DFT results

| Formula | Space group | System | Method | Result |
|---|---|---|---|---|
| LaScP2 | R-3m, No. 166 | - | PBEsol | S at 298.15 K 114.72 J/(mol K) |
| NiAu2Zn2 | C2/m | - | PBEsol+DMFT | electronic specific heat coefficient 6.450 mJ/(mol K²) |
| Sr4Pt2Al3 | C2/m, No. 12 | - | r2SCAN | convex hull distance ΔE_hull 87 meV per atom; cohesive energy 3.90 eV per atom; electronic DOS g(E_F) 0.41 per eV per atom; Sommerfeld constant without mass enhancement 8.73 mJ/(mol K²); ρ_calc 5.44 g/cm^3; energy of formation including the spin-orbit interaction -0.627 eV per atom |
| Pt2ZrGa | Fm-3m, No. 225 | - | r2SCAN | convex hull distance ΔE_hull 194 meV per atom; cohesive energy 5.87 eV per atom; electronic DOS g(E_F) 0.52 per eV per atom; Sommerfeld constant without mass enhancement 4.92 mJ/(mol K²); ρ_calc 13.59 g/cm^3; energy of formation including the spin-orbit interaction -0.863 eV per atom |
| LaSi3N5 | P2_12_12_1, No. 19 | - | r2SCAN | mean atomic volume V_at (T = 300 K) 11.97 A^3/atom; ρ(300 K) 4.52 g/cm^3; B_static 174 GPa; bulk modulus (0 K) 172 GPa; bulk modulus (300 K) 171 GPa; C_p(300 K) 136.8 J/(mol K) |
| La2Ru3Si5 | P4/mnc | - | r2SCAN | convex hull distance ΔE_hull 0.0 meV per atom; cohesive energy 5.86 eV per atom; electronic DOS g(E_F) 0.40 per eV per atom; Sommerfeld constant without mass enhancement 9.4 mJ/(mol K²); ρ_calc 6.91 g/cm^3 |
| V2Sn | I4/mmm, No. 139 | 3 GPa | PBEsol+DMFT | electronic specific heat coefficient 6.780 mJ/(mol K²) |
| Ag2Cu4F9 | C2/c, No. 15 | - | r2SCAN | convex hull distance ΔE_hull 111 meV per atom; cohesive energy 3.47 eV per atom; electronic DOS g(E_F) 0.34 per eV per atom; Sommerfeld constant without mass enhancement 12.2 mJ/(mol K²); ρ_calc 5.42 g/cm^3 |
| Nb6PtAu | Pm-3, No. 200 | - | r2SCAN | mean coefficient of linear thermal expansion at T = 300 K 6.887 10⁻⁶/K; mean Gruneisen parameter ⟨γ⟩ (300 K) 1.829; isobaric heat capacity at 300 K 199.44 J/(mol K); S at 298.15 K 295.76 J/(mol K) |
| Y5Au4Ga | P4/mmm, No. 123 | - | r2SCAN | convex hull distance ΔE_hull 55 meV per atom; cohesive energy 4.58 eV per atom; electronic DOS g(E_F) 0.54 per eV per atom; Sommerfeld constant without mass enhancement 12.7 mJ/(mol K²); ρ_calc 9.40 g/cm^3; energy of formation including the spin-orbit interaction -0.884 eV per atom |
| Ti8Sn | I4/mmm, No. 139 | - | r2SCAN | convex hull distance ΔE_hull 42 meV per atom; cohesive energy 4.64 eV per atom; electronic DOS g(E_F) 1.09 per eV per atom; Sommerfeld constant without mass enhancement 23.04 mJ/(mol K²); ρ_calc 5.24 g/cm^3; energy of formation including the spin-orbit interaction -0.111 eV per atom |
| Cu2Au4Al3 | C2/c, No. 15 | - | r2SCAN | convex hull distance ΔE_hull 50 meV per atom; cohesive energy 3.85 eV per atom; electronic DOS g(E_F) 0.27 per eV per atom; Sommerfeld constant without mass enhancement 5.67 mJ/(mol K²); ρ_calc 11.78 g/cm^3; energy of formation including the spin-orbit interaction -0.281 eV per atom |
| TiAg | Pm-3m, No. 221 | lattice parameters set to TiRu values | PBEsol+DMFT | electronic specific heat coefficient 11.712 mJ/(mol K²) |
| (110) HfFeRhAl surface | F-43m, No. 216 | film thickness 6.5 Å | PBEsol+DMFT | electronic specific heat coefficient 18.276 mJ/(mol K²) |
| Sc2TaRu3 | P4/mmm, No. 123 | - | r2SCAN | convex hull distance ΔE_hull 20 meV per atom; cohesive energy 6.48 eV per atom; electronic DOS g(E_F) 0.26 per eV per atom; Sommerfeld constant without mass enhancement 3.66 mJ/(mol K²); ρ_calc 9.86 g/cm^3; energy of formation including the spin-orbit interaction -0.668 eV per atom |
| Sc5As3 | P63/mcm | - | r2SCAN | convex hull distance ΔE_hull 11 meV per atom; cohesive energy 4.83 eV per atom; electronic DOS g(E_F) 0.67 per eV per atom; Sommerfeld constant without mass enhancement 12.56 mJ/(mol K²); ρ_calc 4.81 g/cm^3 |